At the r2SCAN level, Y2LaO4 [Cmcm] (biaxially strained by +1.5% in the (001) plane) shows a longest O–X distance (X = first-shell neighbor) of 2.602 Å and an ε_⊥ (normal to the (001) plane) of -1.251 %.